DFT results

| crystal | space group | functional | formation energy [eV/atom] |
|---|---|---|---|
| rhombohedral KRhTe2 | R-3m, No. 166 | r2SCAN | -0.73 |